Q: What does r²SCAN+rVV10 give for Rb₂Pa₂Te₅ (Cmce)?
A: The energy above hull is 0.0 meV/atom, the cohesive energy is 4.30 eV/atom, the density is 6.60 g/cm³ and the formation energy with spin-orbit coupling is -1.200 eV/atom.

Task: estimate the r²SCAN result for silver tellurate (C2/c).
Answer: energy above hull 0.0 meV/atom, cohesive energy 3.45 eV/atom, density 7.08 g/cm³ and formation energy with spin-orbit coupling -0.667 eV/atom

Q: What does r²SCAN+U give for Ag3MnF6 (P21/c)?
A: The energy above hull is 8 meV/atom and the density is 5.91 g/cm³.

Task: estimate the r²SCAN+rVV10 result for CsDy(C₂O₄)(SO₄)·H₂O (P2₁/c) (remark: 4f levels left out).
Answer: energy above hull 11 meV/atom and density 3.96 g/cm³

Q: What does r²SCAN give for Ca3Al3N5 (P-1)?
A: The energy above hull is 0.0 meV/atom, the cohesive energy is 5.12 eV/atom and the density is 3.10 g/cm³.

Q: What does r²SCAN give for Li₆Sr₃Ta₂O₁₁ (Pmma)?
A: The energy above hull is 0.0 meV/atom, the cohesive energy is 5.63 eV/atom, the density is 5.47 g/cm³ and the formation energy with spin-orbit coupling is -2.813 eV/atom.

Task: estimate the r²SCAN result for Bi₂Mg₄O₉ (P3̄c1).
Answer: energy above hull 0.0 meV/atom, cohesive energy 4.50 eV/atom, density 6.35 g/cm³ and formation energy with spin-orbit coupling -1.976 eV/atom

Q: What does r²SCAN+U give for KAgPu₂Cl₈ (P2/m)?
A: The energy above hull is 59 meV/atom and the density is 4.13 g/cm³.

Task: estimate the r²SCAN+rVV10 result for RbCd₂InBr₆ (C2/c).
Answer: energy above hull 74 meV/atom, cohesive energy 2.62 eV/atom and density 4.45 g/cm³

Q: What does r²SCAN+U give for Ba₃NpO₆ (C2/m)?
A: The energy above hull is 10 meV/atom and the density is 6.73 g/cm³.

Task: estimate the r²SCAN result for HfSbH (P6̄m2).
Answer: energy above hull 0.0 meV/atom, cohesive energy 4.34 eV/atom, density 10.45 g/cm³ and formation energy with spin-orbit coupling -0.596 eV/atom

Task: estimate the r²SCAN+rVV10 result for lutetium(III) iodide (R3̄).
Answer: energy above hull 0.0 meV/atom, cohesive energy 3.78 eV/atom, density 5.70 g/cm³ and formation energy with spin-orbit coupling -1.519 eV/atom
In the lab, LuI3 (R-3) shows a density of 5.68 g/cm³ and a formation enthalpy of -548 kJ/mol, or -1.42 eV/atom (298 K).